Computed values

[r²SCAN] monoclinic Pd3Sb2Sr (C2/m): E above hull = 0.0 meV per atom, cohesion energy = 3.97 eV/atom, Fermi-level density of states = 0.45 per eV per atom, γ_bare = 6.42 mJ/(mol K²), D_calc = 8.33 g/cm³, E_form (SOC) = -0.763 eV/atom
[r²SCAN] tetragonal AgGe2Zr2 (P4/mbm): E above hull = 112 meV per atom, cohesion energy = 4.99 eV/atom, Fermi-level density of states = 0.30 per eV per atom, γ_bare = 3.50 mJ/(mol K²), D_calc = 7.80 g/cm³
[PBEsol+DMFT] tetragonal AlCoNi (I4mm): γ = 15.015 mJ/(mol K²)
[r²SCAN] orthorhombic Ca3Ga2Zn2 (Pbcm): E above hull = 37 meV per atom, cohesion energy = 2.53 eV/atom, Fermi-level density of states = 0.36 per eV per atom, γ_bare = 5.95 mJ/(mol K²), D_calc = 3.96 g/cm³